Ru3Ga2Al (Cmmm) was studied in PBEsol+DMFT, where its electronic heat capacity coefficient γ equals 14.832 mJ/(mol K²). Within r²SCAN, ZrNbCr (Imma) is found to have an energy above hull of 92 meV/atom, a cohesive energy of 5.11 eV/atom, a states at Fermi level of 0.90 per eV per atom, an unenhanced Sommerfeld coefficient of 6.36 mJ/(mol K²) and a density of 7.09 g/cm³. Within GGA-PBEsol, rocksalt BaSe (Fm-3m) is found to have a mean linear thermal expansion coefficient at 300 K of 13.91 10⁻⁶/K, a mean Grüneisen parameter at 300 K of 1.456, a heat capacity at constant pressure at 300 K of 49.84 J/(mol K) and an entropy at 298.15 K of 91.24 J/(mol K). Measurements on it find a standard entropy of 91 J/(mol K) (cubic). Sc2SiO5 (I41/amd) was studied in r²SCAN, where its vibrational entropy (50 K) equals 4.8 J/(mol K), its vibrational entropy (100 K) equals 24.0 J/(mol K), its vibrational entropy (200 K) equals 77.6 J/(mol K), its vibrational entropy (298 K) equals 127.2 J/(mol K), its vibrational entropy (600 K) equals 240.0 J/(mol K) and its vibrational entropy (1000 K) equals 334.4 J/(mol K). Y2CoRhZn (Imm2) was studied in r²SCAN, where its energy above hull equals 54 meV/atom, its cohesive energy equals 4.46 eV/atom, its states at Fermi level equals 0.48 per eV per atom, its unenhanced Sommerfeld coefficient equals 5.65 mJ/(mol K²) and its density equals 6.99 g/cm³. MgMoO4·H2O (P-1) was studied in r²SCAN, where its isochoric heat capacity (50 K) equals 23.4 J/(mol K), its isochoric heat capacity (100 K) equals 63.0 J/(mol K), its isochoric heat capacity (200 K) equals 117.9 J/(mol K), its isochoric heat capacity (298 K) equals 146.7 J/(mol K), its isochoric heat capacity (600 K) equals 183.6 J/(mol K) and its isochoric heat capacity (1000 K) equals 199.8 J/(mol K). CaScMg2Au4 (R-3m) was studied in r²SCAN, where its energy above hull equals 27 meV/atom, its cohesive energy equals 3.63 eV/atom, its states at Fermi level equals 0.51 per eV per atom, its unenhanced Sommerfeld coefficient equals 9.68 mJ/(mol K²), its density equals 9.78 g/cm³ and its formation energy with spin-orbit coupling equals -0.748 eV/atom. Within r²SCAN, IrPd3As8 (R-3) is found to have an energy above hull of 15 meV/atom, a cohesive energy of 3.91 eV/atom, a states at Fermi level of 0.37 per eV per atom, an unenhanced Sommerfeld coefficient of 10.6 mJ/(mol K²), a density of 8.49 g/cm³ and a formation energy with spin-orbit coupling of -0.381 eV/atom. Within r²SCAN, NbO(PO4) (Pna21) is found to have a vibrational entropy (50 K) of 9.1 J/(mol K), a vibrational entropy (100 K) of 30.1 J/(mol K), a vibrational entropy (200 K) of 77.7 J/(mol K), a vibrational entropy (298 K) of 119.0 J/(mol K), a vibrational entropy (600 K) of 213.5 J/(mol K) and a vibrational entropy (1000 K) of 295.4 J/(mol K). Within GGA-PBEsol, PdAs2 (C2/c) is found to have a lowest optical phonon at the zone centre (negative if imaginary) of 68.91 cm⁻¹, a mean linear thermal expansion coefficient at 300 K of 4.179 10⁻⁶/K, a mean Grüneisen parameter at 300 K of 0.430, a heat capacity at constant pressure at 300 K of 69.90 J/(mol K) and an entropy at 298.15 K of 99.21 J/(mol K). Within r²SCAN, Ba2La2ZnW2O12 (R-3) is found to have a vibrational entropy (50 K) of 44 J/(mol K), a vibrational entropy (100 K) of 142 J/(mol K), a vibrational entropy (200 K) of 321 J/(mol K), a vibrational entropy (298 K) of 462 J/(mol K), a vibrational entropy (600 K) of 754 J/(mol K) and a vibrational entropy (1000 K) of 986 J/(mol K). AgCu2MnS4 (I-42m) was studied in r²SCAN, where its vibrational entropy (50 K) equals 44.0 J/(mol K), its vibrational entropy (100 K) equals 104.8 J/(mol K), its vibrational entropy (200 K) equals 204.0 J/(mol K), its vibrational entropy (298 K) equals 273.6 J/(mol K), its vibrational entropy (600 K) equals 407.2 J/(mol K) and its vibrational entropy (1000 K) equals 508.0 J/(mol K).